crystal	symmetry	theory	result
Bi2CuS4	Pnma	r2SCAN+rVV10	energy above the ground-state hull 128 meV per atom; crystal binding energy relative to isolated atoms 3.35 eV atom⁻¹; total DOS at the Fermi energy 0.62 per eV per atom; band-structure Sommerfeld coefficient γ_band 10.15 mJ/(mol K²); calculated density 5.80 g/cm3; ΔEf with SOC -0.187 eV atom⁻¹
Ti3CrAl2	P-3m1	r2SCAN, harmonic, at constant volume	CV(298 K) from r2SCAN harmonic phonons 132.0 J/(mol K)